| Compound | Space group | Case | Functional | Refractive index n of the film at 193 nm | Extinction coefficient k of the film at 193 nm |
|---|---|---|---|---|---|
| orthorhombic Nd2WO6 | P212121 | gap: HSE06, wavelength: 193, period: 100, width: 30, height: 150 | r2SCAN with the gap of HSE06, with independent particles | 2.33 | 1.24 |
| MnTi2O5 | Cmcm | gap: G0W0, wavelength: 193, period: 100, width: 30, height: 150 | r2SCAN+U with the gap of VASP's G0W0 from r2SCAN, with independent particles | 2.10 | 1.01 |